Simulation summary

| compound | symmetry | system | method | valence band maximum below the vacuum level [eV] |
|---|---|---|---|---|
| (011) blödite-type Na2Ni(SO4)2·4H2O surface | - | half a plane of O termination above half a plane of O, half a plane of O and Na, from the bulk band edges | hybrid DFT (HSE06) | 8.49 |
| (10-11) trigonal CaF6MgMn surface | P-31c, No. 163 | F (out of MgF) termination above F, Mn and MgF, from the bulk band edges | r2SCAN+U | 6.91 |